B2 S4 Sr1 (P2_1/c), Be dopant on a B site (BeB), on the 4e position, fractional coordinates 0.47, 0.58, 0.57 | r²SCAN with HSE06 band edges (remark: further charges may be stable) | ε(0/-) − E_v: 0.69 eV | E_c − ε(0/-): 3.14 eV